First-principles data

formula; symmetry; functional; result
MgZn3O4; Pmc21; rigid-ion Morse (force field); "conventional cell volume 187.8 Å³; number of atoms in the cell 16; volume per atom 11.74 Å³"
La4Ni8CuAgSb6; I-42m, no. 121; SevenNet-0 (machine-learned potential); conventional cell volume (Z = 2) 785.6 Å³